DFT results

When siegenite (Ni2CoS4) is calculated with r2SCAN, the net moment is 0.10 μB/atom.